Computed values

formula; space group; method; transverse wave speed cT in a polycrystalline solid [km/s]; Debye temperature from elastic constants [K]
CsCuSe; Cmcm; DFT-r2SCAN; 1.194; 119.8
AuCuAg5; P2/m, monoclinic; EAM (force field); 1.705; 225.2
AlCuNi2; Pmmm, orthorhombic; DFT-r2SCAN; 2.997; 446.5
InSiCN; P3m1, trigonal; DFT (LDA); 4.267; 612.9